DFT results

DFT (LDA) run on zincblende CdTe, +3% isotropic strain within the (001) plane finished: calculated VBM–CBM gap = 0.44 eV; vs experiment: unstrained CdTe (zincblende, F-43m): band gap 1.49 eV (298 K, direct)
r²SCANh run on RbNaMoO4 (space group P3) finished: calculated E_g^dir = 5.91 eV, volumetric mass density = 3.70 g/cc, ΔE vs. competing phases = 17 meV atom⁻¹
DFT (r2SCAN) run on GeSi2O6 (space group C2) finished: mean atomic volume = 12.9 Å³ per atom
DFT-PBEsol run on AlBN2 (space group P-4m2), +1% biaxial strain in the (110) plane finished: hole effective mass (harmonic mean over directions) = 0.689 m₀, polycrystalline shear modulus in the Voigt-Reuss-Hill approximation = 175.6 GPa, E_Hill = 428.9 GPa, E_strain = 2.205 meV atom⁻¹, mean in-plane stress (negative in compression) = 4.396 GPa